[DFT-PBEsol] InNbO4 (C2/m): E_form = -2.3 eV/atom
[DFT-r2SCAN] titanium manganese germanide Ti2Mn3Ge (P6_3/mmc): net magnetization = 0.14 T, spin polarization at E_F = 29 %
[r2SCAN+rVV10] cesium thallium tungsten sulfide Cs3TlW2S8 (Pc): E_form = -1.1 eV/atom
[DFT-r2SCAN] ThPd intermetallic (Pnma): shear modulus μ = 19 GPa, Young's modulus of elasticity = 54 GPa
[r2SCAN+rVV10 with HSE06 band edges] InSbS3 (Pnma), S on Sb's site: E_ZPL (electron capture, initial charge 0) = 1.20 eV, d_FC (electron capture, initial charge state 0) = 0.42 eV, mean energy of the phonons coupled to electron capture by a center of charge 0 = 24 meV, lower limit of the Huang-Rhys parameter for electron capture at q = 0 = 17.7, classical ΔE_b for nonradiative electron capture at charge 0 = 0.37 eV, peak photon energy emitted if electron capture by the 0 charge state is radiative = 0.78 eV
[DFT-r2SCAN] La4MgGa intermetallic (Pm): second-order elastic constant C46 = 7.8 GPa
[r2SCAN+rVV10] Li5Sn2 (R-3m): E_form = -0.4 eV/atom; vs expt.: formation enthalpy -282 kJ/mol (δ)
[r2SCAN+rVV10] Bi2Ti5O13 (P-1), (10-1) surface: surface energy = 1.2 J/m²
[vdW-DF3-opt1] Ta6WMo5 intermetallic (Immm): N(E) within ~0.4 eV of E_F = 0.746 states/eV per atom
[DFT-r2SCAN] Ag2Au4Zn5 intermetallic (C2/m): imaginary part of the interband dielectric function at 0.5 eV = 143, imaginary part of the interband dielectric function at 0.75 eV = 83, imaginary part of the interband dielectric function at 1 eV = 51, imaginary part of the interband dielectric function at 1.25 eV = 37, imaginary part of the interband dielectric function at 1.5 eV = 23, imaginary part of the interband dielectric function at 2 eV = 11
[DFT-r2SCAN] SrMgIn2 intermetallic (Pnma): NN Mg–In separation = 2.99 Å, In–In nearest-neighbor distance = 3.02 Å, NN Sr–In separation = 3.34 Å
[DFT-PBEsol] AlNbF8 (Amm2): lowest zone-centre optic mode frequency (negative when imaginary) = 21.25 cm^-1, orientationally averaged electronic relative permittivity ε_r,∞ = 2.151, mean long-wavelength refractive index = 1.466
[DFT-r2SCAN] Ni6Fe4CoPt intermetallic (P1): N(E) within ~0.4 eV of E_F = 0.755 states/eV per atom, spin polarization ratio near the Fermi energy = -62.87 %, highest spin magnetic moment among all atomic sites = 3.063 μB, ΔE_mix vs. Cm Ni3Fe2Co and Cm Ni3Fe2Pt = 4.989 meV/atom
[DFT-r2SCAN] MgZrTi (P4/nmm): hyperbolic bandwidth = 0.00 eV, average imaginary part of the interband relative permittivity (800–2500 nm) = 49
[r2SCAN+rVV10] BiN2F3 (P2_1/m): E_hull = 102 meV/atom, E_coh = 4.16 eV/atom, ρ_calc = 4.65 g/cm3, formation energy per atom including spin-orbit coupling = -1.604 eV/atom
[r2SCAN with HSE06 band edges] dilithium peroxide (C2/m), N substituting for O: 0–0 transition energy for hole capture starting from charge state -1 = 3.66 eV, relaxation energy for hole capture in charge state -1 = 1.57 eV, average phonon energy for hole capture in charge state -1 = 85 meV, Huang–Rhys factor S (lower bound, hole capture, q = -1) = 18.5, classical barrier for nonradiative hole capture in charge state -1 = 0.69 eV, luminescence band maximum for radiative capture of a hole by the defect with charge -1 = 2.09 eV
[DFT-r2SCAN] nickel selenide Ni3Se8 (R-3): Ni 3d PDOS at E_F (states/eV/Ni atom) = 0.38, Se 4p PDOS at E_F (states/eV/Se atom) = 0.36
[DFT-r2SCAN] LaCoRuGe2 (I-4m2): NN Co–Ge separation = 2.40 Å, NN Ru–Ge separation = 2.40 Å, NN La–Ge separation = 3.26 Å
[DFT-r2SCAN] MoRh2Ir (Ama2): plasma frequency ω_p = 4.85 eV, Fermi velocity v_F (rms) = 4.21 ×10⁵ m/s, interconnect figure of merit ρλ = 9.69 ×10⁻¹⁶ Ω m², minimum plasma frequency = 4.49 eV, highest plasma frequency ω_p in any direction = 5.14 eV, figure of merit ρλ along the optimal transport axis = 8.98 ×10⁻¹⁶ Ω m²
[r2SCAN with HSE06 band edges] rutile magnesium difluoride (P4_2/mnm), native F interstitial: unpaired electron number in the q = +1 state = 0.00, unpaired electron number in the q = 0 state = 1, unpaired electron number in the q = -1 state = 0.00
[DFT-r2SCAN] SrIr3Al2 intermetallic (P6/mmm): NN Ir–Al separation = 2.51 Å, NN Sr–Al separation = 3.26 Å
[r2SCAN+U] silver nickel gallium fluoride AgNi2GaF8 (Cmmm): mean atomic spin moment of nickel including its induced spin density = 2 μB
[DFT-r2SCAN] La2ScPd4Al3 intermetallic (P-4m2): Sc NQCC (absolute value) = 22.2 MHz, highest Sc NQR frequency = 4.75 MHz
[r2SCAN+rVV10] niobium triselenide (Cmcm): imaginary part of the interband dielectric function at 0.5 eV = 17, imaginary part of the interband dielectric function at 0.75 eV = 9.3, imaginary part of the interband dielectric function at 1 eV = 9.4, imaginary part of the interband dielectric function at 1.25 eV = 6.7, imaginary part of the interband dielectric function at 1.5 eV = 6.9, imaginary part of the interband dielectric function at 2 eV = 5.0